Calculated properties

Formula  Symmetry  Method  Result
orthorhombic Ta-V compound Ta2V3  Fmmm  DFT (PBEsol)  volume of the unit cell 298.6 Å³; number of atoms in the cell 20
monoclinic potassium pentaselenide  C2/m  hybrid DFT (HSE06)  volume of the unit cell (14 atoms) 415.7 Å³; volume per atom 29.69 Å³